Formula	Symmetry	Theory	Width of the photon-energy range with hyperbolic dispersion [eV]	Average interband ε₂ between 800 and 2500 nm
Sn2InCuBa	Imm2	DFT-r2SCAN	0.00	31
Sc6GeS4	Cmcm	DFT-r2SCAN	0.00	33
TiNb6Mo5	Cmmm	DFT-r2SCAN	0.00	54
SrPtRuO6	P312	DFT-r2SCAN	0.04	3.1
InZn4Au3La2	P-4m2	DFT-r2SCAN	0.00	37
Ga3PtSr2	Fmmm	DFT-r2SCAN	0.00	34
BaPt5Ge2	Immm	DFT-r2SCAN	0.00	37
Zn3Ni2Y2	C2/m	DFT-r2SCAN	0.00	41
InSc2	P63/mmc	DFT-r2SCAN	0.00	25
GaCuIrSr	R3m	DFT-r2SCAN	0.00	22
Pt2Y3Si4	C2/m	DFT-r2SCAN	0.00	31
In5Pd2Ca	Immm	DFT-r2SCAN	0.00	43
Zn2Au4CuSc	R-3m	DFT-r2SCAN	0.00	50
Cd4Ag2Na	I4/mmm	DFT-r2SCAN	0.00	49
ZnPdZr	P-62m	DFT-r2SCAN	0.00	37
Al2AgPdLa	P4/nmm	DFT-r2SCAN	0.00	35